| formula | symmetry | case | functional | result |
|---|---|---|---|---|
| CoI2 | - | 2D sheet, 180°-twisted bilayer with I directly above non-interfacial I | LDA | density of states within about 0.2 eV of the Fermi energy 0.896 states/eV per atom; electron spin polarization in an energy window around EF 90.83 %; maximum atom-resolved spin moment 0.847 Bohr magnetons |
| Ti2HfCN2 | P3m1 | - | MACE-MPA-0 (machine-learned potential) | lowest Γ-point phonon frequency excluding acoustic modes (imaginary reported as negative) 122.5 cm⁻¹ |
| AgNO3·H2O | C2 | - | r²SCAN+D4 | crystallographic density Dx 3.47 g/cm³ |
| LiGaGeSe4 | I-4 | - | r²SCAN+rVV10 | computed minimum direct band gap 2.43 eV |